First-principles data

Crystal & Space group & System & Theory & Remark & Result \\
\hline
Ir$_{2}$K$_{3}$O$_{9}$Zr & No. 194 & - & HSE06 & - & highest Ir on-site moment magnitude within atom-centered spheres 0.93 μB; highest O on-site moment magnitude within atom-centered spheres 0.21 μB \\
Sc2NiGe & P21/m & - & r2SCAN & - & C44 75.1 GPa; C55 48.1 GPa; C66 84.2 GPa; C15 11.7 GPa; C25 -0.6 GPa; C35 -7.0 GPa \\
Cs$_{2}$F$_{6}$LiW & No. 225 & - & PBEsol & - & E$_{form}$ -2.37 eV atom⁻¹ \\
GaGe$_{4}$Ru$_{5}$ & No. 123 & - & r2SCAN & - & interband ε$_{2}$ at 3 eV 16; interband ε$_{2}$ at 5 eV 6.9 \\
Co$_{2}$K$_{4}$O$_{5}$Rb$_{2}$ & No. 136 & - & r2SCAN+U & - & net spin moment 0.00 μB/atom \\
CrGaIrO$_{6}$ & No. 102 & - & HSE06 & - & calculated E$_{g}$ (direct) 0.90 eV \\
C$_{5}$H$_{11}$MnNO$_{6}$ & No. 9 & - & r2SCAN+U+rVV10 & - & unsigned quadrupole coupling constant (QCC) of Mn 5.14 MHz; highest NQR transition frequency for Mn 1.36 MHz \\
NNbO$_{2}$Pb & No. 123 & - & CHGNet 0.3.0 (machine-learned potential) & without LO-TO splitting & highest optical phonon frequency at Γ 457 1/cm \\
BaRh$_{4}$S$_{8}$ & No. 12 & - & HSE06 & - & calculated E$_{g}$ (direct) 1.94 eV; calculated band gap with SOC 1.62 eV \\
Eu3Ag2 & P4/mbm & (100) surface, ending in Ag over Eu & r2SCAN & - & WF 2.84 eV \\
InI2Br & P1 & - & HSE06 & - & calculated VBM–CBM gap 2.62 eV \\
YMg3Ag2 & P6/mmm & - & r2SCAN & - & 4d-projected local density of states at the Fermi level per eV per yttrium atom 1.59; 4d-projected local density of states at the Fermi level per eV per silver atom 0.038 \\